Q: What does DFT (r2SCAN) give for Y3IrO (Cmcm)?
A: The density is 7.76 g/cm³, the energy above competing phases is 82 meV/atom, the cohesive energy is 6.15 eV/atom and the states at Fermi level is 0.59 per eV per atom.

Q: What does optB86b-vdW give for monoclinic BiCd(OH)Te2·5H2O (Cm)?
A: The density is 3.81 g/cm³ and the energy above competing phases is 42 meV/atom.

Task: estimate the DFT (r2SCAN) result for Ti3B2 (C2/m).
Answer: density 4.57 g/cm³, energy above competing phases 19 meV/atom, cohesive energy 5.98 eV/atom and states at Fermi level 0.50 per eV per atom

Q: What does DFT (r2SCAN) give for ZrTi5ON5 (Cm) (no spin)?
A: The density is 5.75 g/cm³, the cohesive energy is 6.70 eV/atom and the states at Fermi level is 0.402 per eV per atom.

Task: estimate the r²SCAN+rVV10 result for As0.2Te0.2Se0.6 glass (remark: a learned potential made the glass).
Answer: density 4.73 g/cm³

Task: estimate the optB86b-vdW result for trigonal OsPt2 (P-3m1).
Answer: density 21.54 g/cm³, energy above competing phases 90 meV/atom and states at Fermi level 1.16 per eV per atom

Q: What does DFT (r2SCAN) give for tetragonal SrIrPdSn2 (P4/nmm)?
A: The density is 9.06 g/cm³.

Task: estimate the r²SCAN+rVV10 result for triclinic ThGe4S6 (P-1).
Answer: density 4.27 g/cm³, energy above competing phases 128 meV/atom and cohesive energy 4.46 eV/atom

Task: estimate the DFT (r2SCAN) result for monoclinic Si17O6N14 (P21).
Answer: density 2.76 g/cm³, energy above competing phases 32 meV/atom and cohesive energy 5.98 eV/atom

Q: What does DFT (r2SCAN) give for orthorhombic ScGaHfO5 (Cmc21)?
A: The density is 6.12 g/cm³ and the energy above competing phases is 80 meV/atom.

Task: estimate the r²SCAN+U result for triclinic CaFe2Sb2(PO4)5(SO4) (P1).
Answer: density 3.58 g/cm³ and energy above competing phases 33 meV/atom

Q: What does DFT (r2SCAN) give for monoclinic In4SbAs2P (Cm) ((1+1) SL)?
A: The density is 5.378 g/cm³, the mean distance to the nearest neighbour is 2.634 Å, the lattice constant a is 16.18 Å, the lattice constant b is 4.354 Å, the lattice constant c is 7.539 Å and the β of the conventional cell is 117.6 °.

Q: What does DFT (r2SCAN) give for tetragonal Hf5ZrRh4Cu2 (I4/mmm)?
A: The density is 12.31 g/cm³, the mean distance to the nearest neighbour is 2.808 Å, the lattice constant a is 4.624 Å, the lattice constant c is 19.20 Å, the mean distance from Hf to its 8 nearest neighbours is 2.810 Å and the mean distance from Zr to its 8 nearest neighbours is 2.824 Å.

Q: What does r²SCAN+rVV10 give for ScHf3C3 (P2/m)?
A: The density is 10.23 g/cm³, the energy above competing phases is 49 meV/atom, the cohesive energy is 7.69 eV/atom and the states at Fermi level is 0.28 per eV per atom.

Q: What does DFT (r2SCAN) give for ilmenite-type TiSnO3 (R-3)?
A: The density is 4.43 g/cm³, the energy above competing phases is 11 meV/atom and the cohesive energy is 5.84 eV/atom.

Q: What does DFT (r2SCAN) give for rhombohedral Si3NbC2N2 (R3m)?
A: The density is 5.246 g/cm³, the mean distance to the nearest neighbour is 1.947 Å, the lattice constant a is 2.866 Å, the lattice constant c is 30.60 Å and the mean distance from the Si site to its 6 nearest neighbours is 2.021 Å.

Q: What does r²SCAN+rVV10 give for ZnO-Ga2O3-In2O3-WO3 glass (17.5 mol% WO3, 14.4 mol% Ga2O3 and 10.6 mol% In2O3, balance ZnO) (remark: a learned potential made the glass)?
A: The density is 6.09 g/cm³.

Q: What does a learned potential give for Se45.5Te24.5Ge21Si9 glass?
A: The density is 4.254 g/cm³, the number density is 30.148 atoms/nm³ and the mean coordination is 2.621.

Q: What does DFT (r2SCAN) give for tetragonal CaMgFe3Si3N8 (P-4)?
A: The density is 4.00 g/cm³, the energy above competing phases is 131 meV/atom, the cohesive energy is 5.20 eV/atom and the states at Fermi level is 0.40 per eV per atom.

Task: estimate the r²SCAN+rVV10 result for Th3P4-type Th3As4.
Answer: density 9.47 g/cm³, energy above competing phases -120 meV/atom and cohesive energy 6.04 eV/atom

Task: estimate the DFT (r2SCAN) result for cubic K2TiNbO6 (Fm-3m).
Answer: density 4.206 g/cm³, mean distance to the nearest neighbour 2.138 Å, lattice constant a 7.923 Å and mean distance from the Ti site to its 6 nearest neighbours 1.970 Å

Q: What does r²SCAN+rVV10 give for trigonal TiMoReTe6 (P3m1)?
A: The density is 7.674 g/cm³, the mean distance to the nearest neighbour is 2.729 Å, the lattice constant a is 3.651 Å, the lattice constant c is 20.54 Å and the mean distance from the Te site to its 3 nearest neighbours is 2.730 Å.

Q: What does hybrid DFT (HSE06) give for KRb3Ge2As4 (Cm)?
A: The density is 3.682 g/cm³, the mean distance to the nearest neighbour is 2.891 Å, the lattice constant a is 15.60 Å, the lattice constant b is 6.618 Å, the lattice constant c is 7.303 Å and the β of the conventional cell is 117.6 °.

Task: estimate the rev-vdW-DF2 result for trigonal Y2CI2 (P-3m1).
Answer: density 5.51 g/cm³ and energy above competing phases 1 meV/atom